Computed values

compound	space group	system	functional	remark	result
orthorhombic Sb2Se3	Pnma	In on Sb's site, site 4c at 0.36 0.25 0.96	r2SCAN+rVV10 with HSE06 band edges	further charges may be stable	d<sub>FC</sub> (hole capture, initial charge state -2) 0.32 eV; average phonon energy for hole capture in charge state -2 12 meV; HR factor S, lower limit (h⁺ capture, charge state -2) 25.5
tetragonal perovskite BaTiO<sub>3</sub>	-	substitutional silicon impurity at the oxygen site, site 1b at 0.5 0.5 0.04	DD-RSH-CAM	By its imaginary polar vibration the perfect crystal would distort at 0 K, and these numbers are for the undistorted form	d<sub>FC</sub> (hole capture, initial charge state +3) 1.66 eV; average phonon energy for hole capture in charge state +3 54 meV; spectral width of the emission at room temperature (h⁺ capture, initial q = +3) 0.80 eV